- CoSb₂O₃Br₂ in P1̄, No. 2: r²SCAN+U+rVV10 net moment 0.0 μB/atom
- EuCsI₃ in P4/mbm, No. 127: r²SCAN+rVV10 net moment 0.0 μB/atom
- BiIn in P4/nmm, No. 129: DFT (r2SCAN) net moment 0.0 μB/atom
- CsMnFeO6 in P-31m: DFT (r2SCAN) (remark: not the ground state; doubtful) net moment 0.4 μB/atom
- Cu₂CaF₆ in C2/m, No. 12: DFT (r2SCAN) net moment 0.0 μB/atom
- Mn₃Mg₈O₁₁ in R3̄m, No. 166: r²SCAN+U net moment 0.0 μB/atom
- CrVW₃N₅ in R3m, No. 160, P = 3 GPa: hybrid DFT (HSE06) (remark: not the ground state) net moment 0.5 μB/atom
- Ni₉V₂Ti in P4/mmm, No. 123: DFT (r2SCAN) net moment 0.0 μB/atom